| compound | space group | system | functional | remark | result |
|---|---|---|---|---|---|
| CeHf3O8 | P-1, #2 | Hf vacancy (VHf), 2i site at (0.23, 0.71, 0.99) | r2SCAN with HSE06 band edges | further charges may be stable | no-phonon line energy for electron trapping by the defect in charge state -1 2.14 eV; Franck-Condon shift d_FC for capture of an electron by a center of charge -1 1.37 eV; vertical emission energy for radiative electron capture by the -1 state 0.76 eV; emission linewidth at 300 K for electron capture by the -1 charge state 0.73 eV |
| TaCu3Al | Cmcm, #63 | - | HSE06 | - | formation enthalpy -0.02 eV atom⁻¹ |
| K2RbSc3S6 | Cm, #8 | - | PBEsol | - | Hill-averaged shear modulus G_H 30.60 GPa; polycrystalline Young's modulus (Hill) 76.64 GPa; Poisson's ratio (Hill) 0.253; isotropic aggregate V_P 5.572 km s⁻¹; transverse elastic wave velocity in the polycrystal 3.206 km s⁻¹ |
| Ta4Nb2W5 | P-1, #2 | - | r2SCAN | - | N(E_F) 0.82 per eV per atom |
| Ti4GeSe8 | R-3m | - | r2SCAN | - | magnetic moment 0.14 μ_B/atom |
| Y2Co(SO4)2(TeO3)2 | P-1 | - | r2SCAN+U | - | Te 5p electron count per atom (filled states) 1.9; occupied Te 5p band center relative to the valence band maximum -4.42 eV; S 3p electron count per atom (filled states) 1.2; occupied S 3p band center relative to the valence band maximum -7.17 eV; O 2p electron count per atom (filled states) 4.9; occupied O 2p band center relative to the valence band maximum -3.42 eV |
| CaMnSe2 | R-3m, #166 | 300 K | r2SCAN | - | median mean free path Λ of thermal energy carriers 6.5 nm; median speed of heat-carrying phonons 2.1 km s⁻¹; thermal-conductivity-weighted median phonon lifetime 3.2 ps |
| CaTeF6 | C2/m, #12 | - | r2SCAN + spin-orbit coupling | - | energy separation of the spin-split valence bands 0.00 meV; linear spin-splitting coefficient for holes 0.00 eV Å; magnitude of the conduction-band spin splitting 0.00 meV; SOC-induced spin-splitting parameter α (conduction band) 0.00 eV Å |
| CaFe2CmO6 | P-1 | - | r2SCAN+U shifted to the HSE06 gap | - | theoretical absorption edge offset above E_g 0.13 eV; direct-transition absorption onset at α = 10 × 10⁴ cm⁻¹ 1.18 eV; coefficient of direct absorption for 589 nm light 25 per μm; ideal solar conversion efficiency of a 0.5 micron thick PV cell without phonon-assisted absorption 26.2 % |
| BaHfSb2O8 | P-3m1 | - | PBEsol | - | min. optical phonon freq. at Γ (imag. as negative) -72.18 cm-1; average ε_∞ 3.639; mean long-wavelength refractive index 1.908; n_e − n_o -0.050 |
| InGaAs2(112) (P-4m2) [zincblende (110)]/InAs(110) (F-43m) heterojunction, coincidence cell 2 | - | - | r2SCAN+rVV10 with HSE06 band edges | not checked against measurements | VBO (InGaAs2 − InAs) 0.06 eV; CBO (InGaAs2 − InAs) 0.33 eV |
| chromium dibromide (CrBr2) | C2/m, #12 | - | r2SCAN + spin-orbit coupling | - | orbital moment of Cr with magnetisation in the [1 0.13 −0.87] direction -0.003 μB |
| FeCuAs2O6 | R3, #146 | - | PET-OMat-S (machine-learned potential) | - | second-order elastic constant C44 16.78 GPa; Poisson's ratio (Hill) 0.303; isotropic aggregate V_P 4.459 km s⁻¹; transverse elastic wave velocity in the polycrystal 2.370 km s⁻¹; elastic-constant Debye temperature T_D 334.6 K |
| LiYF4 | I41/a | neutral Y vacancy, 24-atom cell | PBEsol | - | net magnetic moment of the simulation cell (spin only) 3 μB; largest atomic spin magnetic moment 0.474 μB |
| Sr2InZrO6 | P21/c | - | HSE06 | - | theoretical E_g (one spin channel) 6.17 eV |
| CuNbMo2Se6 | Cmc21, #36 | gap: HSE06, wavelength: 248, thickness: 500 | r2SCAN with independent particles and HSE06's gap, at long wavelengths | - | independent-particle refractive index in the long-wavelength limit 3.61; independent-particle birefringence Δn in the long-wavelength limit 0.631 |